{"formula": "AgNb3O8", "sg": "#72", "case": "valence-band holes", "xc": "HSE06+SOC", "maximum power factor per unit relaxation time (PF/τ) at 300 K [×10¹⁰ W/(m K² s)]": 17, "maximum power factor per unit relaxation time (PF/τ) at 600 K [×10¹⁰ W/(m K² s)]": 26, "maximum power factor per unit relaxation time (PF/τ) at 900 K [×10¹⁰ W/(m K² s)]": 25}
{"formula": "BiGaCl4", "sg": "#15", "case": "CB electrons", "xc": "r2SCAN+SOC", "maximum power factor per unit relaxation time (PF/τ) at 300 K [×10¹⁰ W/(m K² s)]": 6.4, "maximum power factor per unit relaxation time (PF/τ) at 600 K [×10¹⁰ W/(m K² s)]": 9.5, "maximum power factor per unit relaxation time (PF/τ) at 900 K [×10¹⁰ W/(m K² s)]": 9.6}
{"formula": "Ba3Ga2N4", "sg": "#52", "case": "valence-band holes", "xc": "HSE06+SOC", "maximum power factor per unit relaxation time (PF/τ) at 300 K [×10¹⁰ W/(m K² s)]": 9.3, "maximum power factor per unit relaxation time (PF/τ) at 600 K [×10¹⁰ W/(m K² s)]": 13, "maximum power factor per unit relaxation time (PF/τ) at 900 K [×10¹⁰ W/(m K² s)]": 15}
{"formula": "ScInSnF6", "sg": "#156", "case": "valence-band holes", "xc": "HSE06+SOC", "remark": "The holes are so heavy that they may hop rather than move in bands, which the calculation assumes", "maximum power factor per unit relaxation time (PF/τ) at 300 K [×10¹⁰ W/(m K² s)]": 9.9, "maximum power factor per unit relaxation time (PF/τ) at 600 K [×10¹⁰ W/(m K² s)]": 12, "maximum power factor per unit relaxation time (PF/τ) at 900 K [×10¹⁰ W/(m K² s)]": 11}
{"formula": "SrAl2S4", "sg": "#66", "case": "valence-band holes", "xc": "r2SCAN+SOC", "maximum power factor per unit relaxation time (PF/τ) at 300 K [×10¹⁰ W/(m K² s)]": 20, "maximum power factor per unit relaxation time (PF/τ) at 600 K [×10¹⁰ W/(m K² s)]": 38, "maximum power factor per unit relaxation time (PF/τ) at 900 K [×10¹⁰ W/(m K² s)]": 47}
{"formula": "GaGeF5", "sg": "#71", "case": "CB electrons", "xc": "HSE06+SOC", "maximum power factor per unit relaxation time (PF/τ) at 300 K [×10¹⁰ W/(m K² s)]": 8.8, "maximum power factor per unit relaxation time (PF/τ) at 600 K [×10¹⁰ W/(m K² s)]": 24, "maximum power factor per unit relaxation time (PF/τ) at 900 K [×10¹⁰ W/(m K² s)]": 38}
{"formula": "NH4Be2(BO3)F2", "sg": "R3", "case": "holes", "xc": "r2SCAN+SOC", "maximum power factor per unit relaxation time (PF/τ) at 300 K [×10¹⁰ W/(m K² s)]": 14, "maximum power factor per unit relaxation time (PF/τ) at 600 K [×10¹⁰ W/(m K² s)]": 21, "maximum power factor per unit relaxation time (PF/τ) at 900 K [×10¹⁰ W/(m K² s)]": 22}
{"formula": "BiMgO3", "sg": "R3", "case": "holes", "xc": "r2SCAN+SOC", "remark": "The undoped crystal's own electrons and holes change the coefficient by 10 μV/K or more up to 10¹⁸ per cm³ at 900 K, and the second set's often at heavier doping and lower temperature too. Those values hang on the gap, and on giving electrons and holes the same relaxation time. r2SCAN usually makes a gap too narrow. HSE06 gives these bands a gap of 1.97 eV", "maximum power factor per unit relaxation time (PF/τ) at 300 K [×10¹⁰ W/(m K² s)]": 13, "maximum power factor per unit relaxation time (PF/τ) at 600 K [×10¹⁰ W/(m K² s)]": 22, "maximum power factor per unit relaxation time (PF/τ) at 900 K [×10¹⁰ W/(m K² s)]": 24}
{"formula": "BaAgInSe3", "sg": "P21/m", "case": "electrons", "xc": "r2SCAN+SOC", "remark": "The undoped crystal's own electrons and holes change the coefficient by 10 μV/K or more up to 10¹⁸ per cm³ at 900 K, and the second set's often at heavier doping and lower temperature too. Those values hang on the gap, and on giving electrons and holes the same relaxation time. r2SCAN usually makes a gap too narrow. HSE06 gives these bands a gap of 1.30 eV", "peak τ-scaled power factor σS²/τ at 300 K under the constraint abs(S) ≥ 100 μV K⁻¹ [×10¹⁰ W/(m K² s)]": 1.7, "peak τ-scaled power factor σS²/τ at 600 K under the constraint abs(S) ≥ 100 μV K⁻¹ [×10¹⁰ W/(m K² s)]": 14}
{"formula": "Ba3Mg2Cu2P4", "sg": "P-3m1", "case": "holes", "xc": "r2SCAN+SOC", "remark": "The undoped crystal's own electrons and holes change the coefficient by 10 μV/K or more up to 10¹⁸ per cm³ at 300 K, up to 10¹⁹ at 600 K and up to 10²⁰ at 900 K, and the second set's often at heavier doping and lower temperature too. Those values hang on the gap, and on giving electrons and holes the same relaxation time. r2SCAN usually makes a gap too narrow. HSE06 gives these bands a gap of 0.72 eV", "peak τ-scaled power factor σS²/τ at 900 K under the constraint abs(S) ≥ 100 μV K⁻¹ [×10¹⁰ W/(m K² s)]": 22}
{"formula": "BaSrMg2F8", "sg": "#82", "case": "CB electrons", "xc": "HSE06+SOC", "maximum power factor per unit relaxation time (PF/τ) at 300 K [×10¹⁰ W/(m K² s)]": 3.0, "maximum power factor per unit relaxation time (PF/τ) at 600 K [×10¹⁰ W/(m K² s)]": 8.5, "maximum power factor per unit relaxation time (PF/τ) at 900 K [×10¹⁰ W/(m K² s)]": 15}
{"formula": "LaCuOSe", "sg": "#129", "case": "CB electrons", "xc": "r2SCAN+SOC", "peak τ-scaled power factor σS²/τ at 600 K under the constraint abs(S) ≥ 100 μV K⁻¹ [×10¹⁰ W/(m K² s)]": 12}
{"formula": "Zn2GaAsO6", "sg": "#15", "case": "CB electrons", "xc": "HSE06+SOC", "maximum power factor per unit relaxation time (PF/τ) at 300 K [×10¹⁰ W/(m K² s)]": 2.2, "maximum power factor per unit relaxation time (PF/τ) at 600 K [×10¹⁰ W/(m K² s)]": 6.0, "maximum power factor per unit relaxation time (PF/τ) at 900 K [×10¹⁰ W/(m K² s)]": 11}
{"formula": "Pb2Bi2Se5", "sg": "#164", "case": "valence-band holes", "xc": "HSE06+SOC", "peak τ-scaled power factor σS²/τ at 300 K under the constraint abs(S) ≥ 100 μV K⁻¹ [×10¹⁰ W/(m K² s)]": 24}
{"formula": "AgPdRhO4", "sg": "#74", "case": "CB electrons", "xc": "r2SCAN+SOC", "remark": "The undoped crystal's own electrons and holes change the coefficient by 10 μV/K or more up to 10¹⁸ per cm³ at 300 K, up to 10¹⁹ at 600 K and up to 10²⁰ at 900 K, and the second set's often at heavier doping and lower temperature too. Those values hang on the gap, and on giving electrons and holes the same relaxation time. r2SCAN usually makes a gap too narrow. HSE06 gives these bands a gap of 1.21 eV", "maximum power factor per unit relaxation time (PF/τ) at 300 K [×10¹⁰ W/(m K² s)]": 13, "maximum power factor per unit relaxation time (PF/τ) at 600 K [×10¹⁰ W/(m K² s)]": 30, "maximum power factor per unit relaxation time (PF/τ) at 900 K [×10¹⁰ W/(m K² s)]": 39}
{"formula": "AgGaOS", "sg": "#14", "case": "CB electrons", "xc": "HSE06+SOC", "maximum power factor per unit relaxation time (PF/τ) at 600 K [×10¹⁰ W/(m K² s)]": 8.9, "maximum power factor per unit relaxation time (PF/τ) at 900 K [×10¹⁰ W/(m K² s)]": 18}
{"formula": "NH4AsO2", "sg": "#14", "case": "valence-band holes", "xc": "HSE06+SOC", "maximum power factor per unit relaxation time (PF/τ) at 300 K [×10¹⁰ W/(m K² s)]": 13, "maximum power factor per unit relaxation time (PF/τ) at 600 K [×10¹⁰ W/(m K² s)]": 23, "maximum power factor per unit relaxation time (PF/τ) at 900 K [×10¹⁰ W/(m K² s)]": 28}
{"formula": "K3NaW2O8", "sg": "#15", "case": "valence-band holes", "xc": "HSE06+SOC", "remark": "The holes are so heavy that they may hop rather than move in bands, which the calculation assumes", "maximum power factor per unit relaxation time (PF/τ) at 300 K [×10¹⁰ W/(m K² s)]": 11, "maximum power factor per unit relaxation time (PF/τ) at 600 K [×10¹⁰ W/(m K² s)]": 11, "maximum power factor per unit relaxation time (PF/τ) at 900 K [×10¹⁰ W/(m K² s)]": 10}
{"formula": "CuZn3InS5", "sg": "P1", "case": "holes", "xc": "r2SCAN+SOC", "remark": "The undoped crystal's own electrons and holes change the coefficient by 10 μV/K or more up to 10¹⁸ per cm³ at 900 K, and the second set's often at heavier doping and lower temperature too. Those values hang on the gap, and on giving electrons and holes the same relaxation time. r2SCAN usually makes a gap too narrow. HSE06 gives these bands a gap of 2.18 eV", "maximum power factor per unit relaxation time (PF/τ) at 300 K [×10¹⁰ W/(m K² s)]": 6.9, "maximum power factor per unit relaxation time (PF/τ) at 600 K [×10¹⁰ W/(m K² s)]": 15, "maximum power factor per unit relaxation time (PF/τ) at 900 K [×10¹⁰ W/(m K² s)]": 17}
{"formula": "CuIn3P2S2", "sg": "#115", "case": "valence-band holes", "xc": "HSE06+SOC", "maximum power factor per unit relaxation time (PF/τ) at 300 K [×10¹⁰ W/(m K² s)]": 16, "maximum power factor per unit relaxation time (PF/τ) at 600 K [×10¹⁰ W/(m K² s)]": 28, "maximum power factor per unit relaxation time (PF/τ) at 900 K [×10¹⁰ W/(m K² s)]": 39}
{"formula": "InB5O8(OH)2", "sg": "#5", "case": "CB electrons", "xc": "r2SCAN+SOC", "maximum power factor per unit relaxation time (PF/τ) at 300 K [×10¹⁰ W/(m K² s)]": 3.7, "maximum power factor per unit relaxation time (PF/τ) at 600 K [×10¹⁰ W/(m K² s)]": 6.5, "maximum power factor per unit relaxation time (PF/τ) at 900 K [×10¹⁰ W/(m K² s)]": 6.7}
{"formula": "BaPt(PO4)2", "sg": "#12", "case": "CB electrons", "xc": "HSE06+SOC", "maximum power factor per unit relaxation time (PF/τ) at 300 K [×10¹⁰ W/(m K² s)]": 21, "maximum power factor per unit relaxation time (PF/τ) at 600 K [×10¹⁰ W/(m K² s)]": 33, "maximum power factor per unit relaxation time (PF/τ) at 900 K [×10¹⁰ W/(m K² s)]": 39}
{"formula": "GaTe", "sg": "#160", "case": "CB electrons", "xc": "r2SCAN+SOC", "remark": "The undoped crystal's own electrons and holes change the coefficient by 10 μV/K or more up to 10¹⁸ per cm³ at 600 K and up to 10¹⁹ at 900 K, and the second set's often at heavier doping and lower temperature too. Those values hang on the gap, and on giving electrons and holes the same relaxation time. r2SCAN usually makes a gap too narrow. HSE06 gives these bands a gap of 0.87 eV", "maximum power factor per unit relaxation time (PF/τ) at 300 K [×10¹⁰ W/(m K² s)]": 7.8, "maximum power factor per unit relaxation time (PF/τ) at 600 K [×10¹⁰ W/(m K² s)]": 22, "maximum power factor per unit relaxation time (PF/τ) at 900 K [×10¹⁰ W/(m K² s)]": 44}
{"formula": "Sr5Bi2O2", "sg": "#123", "case": "valence-band holes", "xc": "HSE06+SOC", "peak τ-scaled power factor σS²/τ at 300 K under the constraint abs(S) ≥ 100 μV K⁻¹ [×10¹⁰ W/(m K² s)]": 2.2}
{"formula": "K2S5", "sg": "#19", "case": "valence-band holes", "xc": "r2SCAN+SOC", "maximum power factor per unit relaxation time (PF/τ) at 300 K [×10¹⁰ W/(m K² s)]": 5.2, "maximum power factor per unit relaxation time (PF/τ) at 600 K [×10¹⁰ W/(m K² s)]": 7.0, "maximum power factor per unit relaxation time (PF/τ) at 900 K [×10¹⁰ W/(m K² s)]": 8.1}
{"formula": "Ba10(PO4)6S", "sg": "P-3", "case": "holes", "xc": "HSE06+SOC", "remark": "The holes are so heavy that they may hop rather than move in bands, which the calculation assumes", "maximum power factor per unit relaxation time (PF/τ) at 300 K [×10¹⁰ W/(m K² s)]": 1.9, "maximum power factor per unit relaxation time (PF/τ) at 600 K [×10¹⁰ W/(m K² s)]": 1.2, "maximum power factor per unit relaxation time (PF/τ) at 900 K [×10¹⁰ W/(m K² s)]": 0.83}
{"formula": "Ca3SnF2", "sg": "#63", "case": "CB electrons", "xc": "r2SCAN+SOC", "remark": "The undoped crystal's own electrons and holes change the coefficient by 10 μV/K or more up to 10¹⁸ per cm³ at 900 K, and the second set's often at heavier doping and lower temperature too. Those values hang on the gap, and on giving electrons and holes the same relaxation time. r2SCAN usually makes a gap too narrow. HSE06 gives these bands a gap of 1.39 eV", "maximum power factor per unit relaxation time (PF/τ) at 300 K [×10¹⁰ W/(m K² s)]": 18, "maximum power factor per unit relaxation time (PF/τ) at 600 K [×10¹⁰ W/(m K² s)]": 45, "maximum power factor per unit relaxation time (PF/τ) at 900 K [×10¹⁰ W/(m K² s)]": 62}
{"formula": "RbNaMgP2O7", "sg": "#36", "case": "valence-band holes", "xc": "r2SCAN+SOC", "maximum power factor per unit relaxation time (PF/τ) at 300 K [×10¹⁰ W/(m K² s)]": 15, "maximum power factor per unit relaxation time (PF/τ) at 600 K [×10¹⁰ W/(m K² s)]": 19, "maximum power factor per unit relaxation time (PF/τ) at 900 K [×10¹⁰ W/(m K² s)]": 21}
{"formula": "Rb2O2", "sg": "#71", "case": "valence-band holes", "xc": "HSE06+SOC", "maximum power factor per unit relaxation time (PF/τ) at 300 K [×10¹⁰ W/(m K² s)]": 6.6, "maximum power factor per unit relaxation time (PF/τ) at 600 K [×10¹⁰ W/(m K² s)]": 16, "maximum power factor per unit relaxation time (PF/τ) at 900 K [×10¹⁰ W/(m K² s)]": 22}
{"formula": "SrErCuS3", "sg": "#63", "case": "valence-band holes", "xc": "r2SCAN+SOC", "peak τ-scaled power factor σS²/τ at 300 K under the constraint abs(S) ≥ 100 μV K⁻¹ [×10¹⁰ W/(m K² s)]": 9.3}
{"formula": "Y3AlO6", "sg": "#36", "case": "valence-band holes", "xc": "HSE06+SOC", "maximum power factor per unit relaxation time (PF/τ) at 300 K [×10¹⁰ W/(m K² s)]": 12, "maximum power factor per unit relaxation time (PF/τ) at 600 K [×10¹⁰ W/(m K² s)]": 20, "maximum power factor per unit relaxation time (PF/τ) at 900 K [×10¹⁰ W/(m K² s)]": 26}
{"formula": "SrGaPO", "sg": "#186", "case": "CB electrons", "xc": "r2SCAN+SOC", "maximum power factor per unit relaxation time (PF/τ) at 300 K [×10¹⁰ W/(m K² s)]": 25, "maximum power factor per unit relaxation time (PF/τ) at 600 K [×10¹⁰ W/(m K² s)]": 69, "maximum power factor per unit relaxation time (PF/τ) at 900 K [×10¹⁰ W/(m K² s)]": 120}